First-principles data

SiC (Cm) by PET-OMat-S (machine-learned potential) => unit cell volume 128.5 Å³, number of atoms in the cell 12, volume per atom 10.71 Å³
SrAl2Si2 (P-3m1) by r2SCAN => unit cell volume (Z = 1) 113.0 Å³
B2 MgSc (Pm-3m) by PBE => unit-cell volume (Z = 1) 46.59 Å³
Hf5NbN6 (#10) by PBEsol => unit cell volume 134.3 Å³, number of atoms in the cell 12, volume per atom 11.19 Å³